NiPt5 in Cmmm was studied in r²SCAN + SOC, where its spin magnetization equals 0.26 T.

Within r²SCAN+rVV10, BaErAgTe3 in Cmcm is found to have an electron effective mass for density of states calculations of 0.64 m0, a Nc at 300 K of 1.3e+19 cm^-3, a spacing of the two lowest CBs of 0.27 eV, a hole eff. mass of 0.43 m0, an effective hole mass for density of states calculations of 0.48 m0 and an effective density of states for holes at T = 300 K of 8.3e+18 cm^-3.

Within r²SCAN + SOC, p-type conduction in Ag2AlF7Zn weberite (remark: The holes are so heavy that they may hop rather than move in bands, which the calculation assumes) is found to have a S (300 K, doping 1e+18 cm⁻³) of 809 uV/K, a S (300 K, doping 1e+19 cm⁻³) of 610 uV/K, a S (300 K, doping 1e+20 cm⁻³) of 412 uV/K and a S (300 K, doping 1e+21 cm⁻³) of 214 uV/K.

A (001) film of MgZrN2 (about 11 Å thick ({11-20} on the underlying hexagonal axes)) was studied in HSEsol, where its theoretical minimum direct energy gap equals 2.547 eV.

Within DFT-r2SCAN, BaSrP2O7 in Pnma is found to have a slope of Eg versus pressure of 58.1 meV/GPa, a theoretical change in band gap per unit volumetric strain of -3.56 eV, a theoretical derivative of the smallest direct gap with respect to ln V of -3.56 eV and a B of 61.2 GPa.

Within r²SCAN + SOC, p-type conduction in LaSe2 in P21/c (remark: The undoped crystal's own electrons and holes change the coefficient by 10 μV/K or more up to 10¹⁸ per cm³ at 600 K and up to 10¹⁹ at 900 K, and the second set's often at heavier doping and lower temperature too. Those values hang on the gap, and on giving electrons and holes the same relaxation time. r2SCAN usually makes a gap too narrow. HSE06 gives these bands a gap of 0.66 eV) is found to have a S (900 K, doping 1e+18 cm⁻³) of 202 uV/K, a S (900 K, doping 1e+19 cm⁻³) of 359 uV/K, a S (900 K, doping 1e+20 cm⁻³) of 259 uV/K and a S (900 K, doping 1e+21 cm⁻³) of 71 uV/K.

Sr2TcO3N in Cmcm was studied in DFT-HSE06, where its theoretical band gap equals 1.02 eV.

AgCr4GaSe8 in F-43m was studied in DFT-r2SCAN, where its average spin moment per Cr atom including induced moments equals 3 Bohr magnetons.

La4CuO7 in C2/m was studied in DFT-r2SCAN, where its average linear coefficient of thermal expansion (CTE) at 100 K equals 6.8 ×10⁻⁶ K⁻¹, its average linear coefficient of thermal expansion (CTE) at 200 K equals 10.5 ×10⁻⁶ K⁻¹, its average linear coefficient of thermal expansion (CTE) at 300 K equals 11.8 ×10⁻⁶ K⁻¹, its average linear coefficient of thermal expansion (CTE) at 400 K equals 12.4 ×10⁻⁶ K⁻¹, its average linear coefficient of thermal expansion (CTE) at 500 K equals 12.7 ×10⁻⁶ K⁻¹ and its average linear coefficient of thermal expansion (CTE) at 700 K equals 13.0 ×10⁻⁶ K⁻¹.

ordered Mg0.5Zn2.5Pd2 in P4/mmm was studied in DFT-r2SCAN, where its average volume per atom equals 14.5 Å³/atom.

Within DFT-r2SCAN, GaTaV2 in P4/mmm is found to have a partial DOS of Ta 5d states at EF per eV and Ta atom of 0.45, a partial DOS of V 3d states at EF per eV and V atom of 0.65, a partial DOS of Ga 4s states at EF per eV and Ga atom of 0.022 and a partial DOS of Ga 4p states at EF per eV and Ga atom of 0.11.

Within DFT-r2SCAN, MoN4WZn2 in P-6m2 (remark: signs depend on the cell's orientation) is found to have an electro-optic coefficient r22 of 0.11 pm/V.

B2Cr5Si in I4/mcm was studied in DFT-r2SCAN, where its elastic shear modulus equals 160 GPa, its modulus of elasticity equals 363 GPa, its Poisson ratio (ν) equals 0.13, its D_calc equals 6.15 g/cc, its B equals 164 GPa and its universal anisotropy factor AU equals 0.03.

Within DFT-r2SCAN, LaRuIn4 in Cmcm is found to have a CIELAB lightness L* of 81, a CIELAB a* (+ red, − green) of -2, a CIE 1976 b* coordinate of 4 and a colour coordinate C* (CIELAB) of 4.

Within DFT-r2SCAN, Ca3Ni2Si4 in C2/m is found to have a plasma energy ħω_p of 3.91 eV, a r.m.s. Fermi speed of 5.87 ×10⁵ m/s, a figure of merit ρ0λ of 20.5 ×10⁻¹⁶ Ω m², a minimum unscreened plasma frequency of 1.33 eV, a highest plasma frequency ωp in any direction of 5.40 eV and a product of bulk resistivity and mean free path (ρ0λ) along the optimal axis of 11.4 ×10⁻¹⁶ Ω m².

Within PET-MAD-S 1.6 (machine-learned potential), Br5Fr4Rb in Immm (remark: doubtful: it relaxed to a cell whose proportions differ from the given one's by over 8%) is found to have an average volume per atom of 49.2 Å³/atom.